{"formula": "cesium ytterbium sulfide (CsYbS2)", "sg": "No. 194", "case": "at 600 K", "xc": "r²SCAN+rVV10", "grain-interior phonon thermal conductivity parallel to a at 100 nm grain size [W m-1 K-1]": 2.2, "lattice thermal conductivity κL of an individual 100 nm crystallite along the b axis [W m-1 K-1]": 2.2, "intragranular κ_lat along the c axis (grain size 100 nm) [W m-1 K-1]": 1.0}
{"formula": "ZnCu2SiTe2S2", "sg": "No. 42", "case": "at 300 K", "xc": "r2SCAN", "grain-interior phonon thermal conductivity parallel to a at 100 nm grain size [W m-1 K-1]": 2.9, "lattice thermal conductivity κL of an individual 100 nm crystallite along the b axis [W m-1 K-1]": 2.6, "intragranular κ_lat along the c axis (grain size 100 nm) [W m-1 K-1]": 1.8}
{"formula": "PdGeO4", "sg": "No. 12", "case": "at 600 K", "xc": "r²SCAN+rVV10", "grain-interior phonon thermal conductivity parallel to a at 100 nm grain size [W m-1 K-1]": 2.0, "lattice thermal conductivity κL of an individual 100 nm crystallite along the b axis [W m-1 K-1]": 24, "intragranular κ_lat along the c axis (grain size 100 nm) [W m-1 K-1]": 24}
{"formula": "ZnBeSe2", "sg": "P-4m2", "case": "at 300 K", "xc": "r2SCAN", "grain-interior phonon thermal conductivity parallel to a at 100 nm grain size [W m-1 K-1]": 12, "lattice thermal conductivity κL of an individual 100 nm crystallite along the b axis [W m-1 K-1]": 12, "intragranular κ_lat along the c axis (grain size 100 nm) [W m-1 K-1]": 7.8}
{"formula": "InSbTe3", "sg": "No. 11", "case": "at 300 K", "xc": "r²SCAN+rVV10", "grain-interior phonon thermal conductivity parallel to a at 100 nm grain size [W m-1 K-1]": 1.0, "lattice thermal conductivity κL of an individual 100 nm crystallite along the b axis [W m-1 K-1]": 1.3, "intragranular κ_lat along the c axis (grain size 100 nm) [W m-1 K-1]": 0.28}
{"formula": "Co3Cr4P6O24", "sg": "No. 2", "case": "at 300 K", "xc": "r²SCAN+U", "grain-interior phonon thermal conductivity parallel to a at 100 nm grain size [W m-1 K-1]": 4.5, "lattice thermal conductivity κL of an individual 100 nm crystallite along the b axis [W m-1 K-1]": 3.7, "intragranular κ_lat along the c axis (grain size 100 nm) [W m-1 K-1]": 3.8}
{"formula": "Ba3Co3TeO14P2", "sg": "No. 150", "case": "at 300 K", "xc": "r²SCAN+U", "grain-interior phonon thermal conductivity parallel to a at 100 nm grain size [W m-1 K-1]": 0.99, "lattice thermal conductivity κL of an individual 100 nm crystallite along the b axis [W m-1 K-1]": 0.99, "intragranular κ_lat along the c axis (grain size 100 nm) [W m-1 K-1]": 1.7}
{"formula": "BaSrMn2O5", "sg": "P4/mmm", "case": "at 300 K", "xc": "r²SCAN+U", "grain-interior phonon thermal conductivity parallel to a at 100 nm grain size [W m-1 K-1]": 6.4, "lattice thermal conductivity κL of an individual 100 nm crystallite along the b axis [W m-1 K-1]": 6.4, "intragranular κ_lat along the c axis (grain size 100 nm) [W m-1 K-1]": 3.2}
{"formula": "UBaP2S8", "sg": "No. 135", "case": "at 300 K", "xc": "r²SCAN+rVV10", "grain-interior phonon thermal conductivity parallel to a at 100 nm grain size [W m-1 K-1]": 0.86, "lattice thermal conductivity κL of an individual 100 nm crystallite along the b axis [W m-1 K-1]": 0.86, "intragranular κ_lat along the c axis (grain size 100 nm) [W m-1 K-1]": 1.4}
{"formula": "NiNaIO6", "sg": "No. 149", "case": "at 300 K", "xc": "r2SCAN", "grain-interior phonon thermal conductivity parallel to a at 100 nm grain size [W m-1 K-1]": 12, "lattice thermal conductivity κL of an individual 100 nm crystallite along the b axis [W m-1 K-1]": 12, "intragranular κ_lat along the c axis (grain size 100 nm) [W m-1 K-1]": 1.2}
{"formula": "Ca2PN3", "sg": "Cmce", "case": "at 600 K", "xc": "r2SCAN", "grain-interior phonon thermal conductivity parallel to a at 100 nm grain size [W m-1 K-1]": 4.2, "lattice thermal conductivity κL of an individual 100 nm crystallite along the b axis [W m-1 K-1]": 2.6, "intragranular κ_lat along the c axis (grain size 100 nm) [W m-1 K-1]": 3.1}
{"formula": "lanthanum cobalt manganese oxide (La4Co3MnO12)", "sg": "No. 2", "case": "at 600 K", "xc": "r²SCAN+U", "grain-interior phonon thermal conductivity parallel to a at 100 nm grain size [W m-1 K-1]": 2.2, "lattice thermal conductivity κL of an individual 100 nm crystallite along the b axis [W m-1 K-1]": 2.1, "intragranular κ_lat along the c axis (grain size 100 nm) [W m-1 K-1]": 1.8}